KMgO4V (space group #148) was studied in r²SCAN, where its E_form equals -2.71 eV/atom.
Au5Mg6Pd (space group #71) was studied in r²SCAN, where its E_form equals -0.63 eV/atom.
Within GGA-PBEsol, Pb4S7Sn3 (space group #44) is found to have an E_form of -0.52 eV/atom.
Ti2Rh9Zn (space group P4/mmm) was studied in r²SCAN, where its E_form equals -0.50 eV/atom.
Within GGA-PBEsol, CuMnS2 (space group #194) is found to have an E_form of -0.41 eV/atom.
Within vdW-DF, Hf3ZrS6Se2 (space group C2/m) (remark: doubtful: it includes the strain energy of another functional's geometry) is found to have an E_form of -1.72 eV/atom.
Rh4GaGe3 (space group R3) was studied in r²SCAN, where its E_form equals -0.54 eV/atom.
O5SnW (space group #2) was studied in r2SCAN+rVV10, where its E_form equals -2.15 eV/atom.
Within r²SCAN, Ag2BrI (space group P4/mmm) is found to have an E_form of -0.46 eV/atom.
Sr3Ga2O6 (space group R3) was studied in HSEsol, where its E_form equals -2.55 eV/atom.
Sr3Zn2Ga2As2O5 (space group I4/mmm) was studied in r²SCAN, where its E_form equals -1.93 eV/atom.
Sr3MgAs6O18I2 (space group R3) was studied in r2SCAN+rVV10, where its E_form equals -1.94 eV/atom.
Cl6Cs4Ra (space group #167) was studied in r2SCAN+rVV10, where its E_form equals -2.45 eV/atom.
AgMgSn (space group #216) was studied in MS-B86bl (remark: doubtful: it includes the strain energy of another functional's geometry), where its E_form equals -0.23 eV/atom.
AuCa2Ga5 (space group #63) was studied in r²SCAN, where its E_form equals -0.55 eV/atom.
Y2PdGe3 (space group Fmmm) was studied in r²SCAN, where its E_form equals -0.89 eV/atom.